[r2SCAN with HSE06 band edges] BaCuScS3 (Cmcm), K dopant on a Ba site, under the most favorable growth conditions for the defect: E_form (EF at midgap) = -0.51 eV
[r2SCAN meta-GGA] MgHgO2 (C2/c), at a temperature of 600 K: frequency at 50% cumulative lattice thermal conductivity = 70 cm⁻¹, frequency at 90% cumulative lattice thermal conductivity = 212 cm⁻¹